Calculations on monoclinic Pb3(PO4)2 (C2/c) with HSE06 yield a computed layer band gap of 4.83 eV.
Calculations on Fm-3m ScSb(100) on P63cm YInO3(10-10) with r2SCAN+rVV10 with HSE06 band edges (remark: this method failed a lab check: a barrier's change between two metals on one substrate) yield an electron barrier of 0.70 eV and a hole barrier of 2.87 eV.
Calculations on monoclinic BiSbTe2Cl2 (Pm) with PBEsol+D3(BJ) yield a computed smallest direct gap of 1.147 eV.
With PBEsol, we obtain for tetragonal YZrInGa (P4mm) (on the lattice of ScZrInGa) a density of states within about 0.2 eV of the Fermi level of 0.819 states/eV per atom, a Drude plasma energy (mean over directions) of 4.300 eV, a Drude plasma energy (in the basal plane) of 4.841 eV, a Drude plasma energy (along c) of 2.932 eV, a resistivity times mean free path, ρλ (mean over directions) of 12.40 10⁻¹⁶ Ω m² and a resistivity times mean free path, ρλ (in the basal plane) of 9.622 10⁻¹⁶ Ω m².
With PET-OMat-S (machine-learned potential), we obtain for chalcopyrite LiAlTe2 a volume of 31 Å³ per atom.
Calculations on tetragonal TmNi2P2 (I4/mmm) with r²SCAN yield a shear modulus of 91.8 GPa, a Young's modulus of 232 GPa, a Poisson ratio of 0.26, a density of 8.53 g/cm³, a hydrostatic bulk modulus of 164 GPa and a universal anisotropy index of 0.33.
Calculations on ErSi on Si(001) with r²SCAN yield an interface energy of 1.04 J/m².
With r²SCAN, we obtain for Ba4Sn2F (I4/mmm) a plasma frequency of 2.04 eV, a rms Fermi velocity of 3.41 ×10⁵ m/s, a resistivity times mean free path of 41.7 ×10⁻¹⁶ Ω m², a lowest plasma frequency of 1.59 eV, a highest plasma frequency of 2.24 eV and a resistivity times mean free path along best axis of 35.6 ×10⁻¹⁶ Ω m².